Calculated properties

Within DFT (r2SCAN), Sn₁₂Au₄Ba [Im-3, no. 204] is found to have a unit cell volume (Z = 2) of 903.0 Å³ and a volume per atom of 26.56 Å³.
Within r2SCAN+rVV10, ZnFe₂MnN [P4/mmm, no. 123] is found to have a unit cell volume of 56.58 Å³ and a number of formula units Z of 1.
Within r2SCAN+rVV10, Ba2AgSb [Fm-3m] is found to have a unit cell volume (16 atoms) of 563.4 Å³ and a volume per atom of 35.21 Å³.
Within hybrid DFT (HSE06), Sr4PbS5 [I4/mmm] is found to have a unit cell volume of 546.2 Å³ and a number of formula units Z of 2.
Within r2SCANh, CdMgS₂ [I-42d, no. 122] is found to have a unit cell volume of 381.9 Å³ and a number of formula units Z of 4.
Within DFT (r2SCAN), AlIn₃Sr [I4mm, no. 107] is found to have a unit cell volume (Z = 2) of 271.8 Å³.
Within PET-OMAD-S (machine-learned potential), GaSrSiH [P3m1, no. 156] is found to have a unit cell volume of 72.16 Å³ and a number of formula units Z of 1.
Mg3Ga [Pm-3m] was studied in DFT-PBE, where its unit cell volume equals 82.80 Å³ and its number of atoms in the cell equals 4.
Within DFT (LDA), ZnPbS₂ [P-6m2, no. 187] is found to have a unit cell volume (8 atoms) of 208.5 Å³.
Within DFT (r2SCAN), RhY₄C₂O [P6₃/mmc, no. 194] is found to have a unit cell volume of 272.8 Å³ and a number of formula units Z of 2.
Within MACE-MPA-0 (machine-learned potential), Ga₃Au₃Hf₂ [Amm2, no. 38] is found to have a unit cell volume (Z = 2) of 280.9 Å³ and a volume per atom of 17.56 Å³.
Within r2SCAN+rVV10, W₂STe₂Se [Cm, no. 8] is found to have a unit cell volume of 539.1 Å³ and a number of atoms in the cell of 24.
Sc₄Ge₂O [I4/mmm, no. 139] was studied in r2SCAN+rVV10, where its unit cell volume (Z = 2) equals 251.3 Å³.
Within DFT-PBEsol, AlMo₂ [Cmcm, no. 63] is found to have a unit cell volume (12 atoms) of 181.6 Å³.
Within DFT (r2SCAN), Ni₄NbTi₃ [I4mm, no. 107] is found to have a unit cell volume of 217.4 Å³, a number of atoms in the cell of 16 and a volume per atom of 13.59 Å³.
HfGaSi [Imma] was studied in hybrid DFT (HSE06), where its unit cell volume (Z = 4) equals 194.4 Å³.
Within DFT-PBE, paraelectric LN [R-3c, no. 167] is found to have a unit cell volume (hexagonal axes) of 325.6 Å³ and a number of atoms in the cell of 30.
Within DFT (r2SCAN), PdPt₈ [I4/mmm, no. 139] is found to have a unit cell volume (Z = 2) of 274.2 Å³.
WO2F2 [R3m] was studied in r2SCAN+rVV10, where its unit cell volume (hexagonal axes, 45 atoms) equals 720.0 Å³ and its volume per atom equals 16.00 Å³.
SnGaInCdP₄ [I-4, no. 82] was studied in HSE06+D3, where its unit cell volume (Z = 2) equals 371.5 Å³.
Within DFT-PBEsol, CoCdSi2As2 [R3m] is found to have a unit cell volume (hexagonal axes, Z = 3) of 313.5 Å³.
YSc2Ga2N5 [R-3m] was studied in MACE-MPA-0 (machine-learned potential), where its unit cell volume (hexagonal axes, Z = 3) equals 340.5 Å³.
AlTa₂ [P-62m, no. 189] was studied in DFT-PBEsol, where its unit cell volume (6 atoms) equals 102.4 Å³.
Within MACE-MPA-0 (machine-learned potential), Zr₃HfLa₄Ge₄ [C2/m, no. 12] is found to have a unit cell volume of 616.0 Å³, a number of formula units Z of 2 and a volume per atom of 25.67 Å³.
Pt2AuTe6 [P-31m] was studied in HISS+SOC, where its unit cell volume (Z = 1) equals 229.1 Å³.
BiHf₄N₂ [R-3m, no. 166] was studied in HSE06+D3, where its unit cell volume (hexagonal axes) equals 339.6 Å³ and its number of atoms in the cell equals 21.
Rb4BiF [Cmcm] was studied in r2SCAN+rVV10, where its unit cell volume equals 913.0 Å³, its number of atoms in the cell equals 24 and its volume per atom equals 38.04 Å³.
Within DFT (r2SCAN), RuCo₂O₄ [Imm2, no. 44] is found to have a unit cell volume (Z = 4) of 281.4 Å³ and a volume per atom of 10.05 Å³.
WAs₄ [C2/c, no. 15] was studied in DFT-PBEsol, where its unit cell volume equals 389.6 Å³, its number of formula units Z equals 4 and its volume per atom equals 19.48 Å³.
LaMgGa3 [I-4m2] was studied in DFT (r2SCAN), where its unit cell volume (10 atoms) equals 211.9 Å³.
SnHfO₄ [I4₁/a, no. 88] was studied in PET-OMAD-S (machine-learned potential), where its unit cell volume (24 atoms) equals 269.2 Å³.
Zn₂Au₂Sr [I4/mmm, no. 139] was studied in SevenNet-0 (machine-learned potential), where its unit cell volume equals 218.9 Å³ and its number of atoms in the cell equals 10.